Computed values

At the r²SCAN level, triclinic Hg3TiMoO2F8 (P-1) shows a magnetic moment per formula unit of 0.00 μB.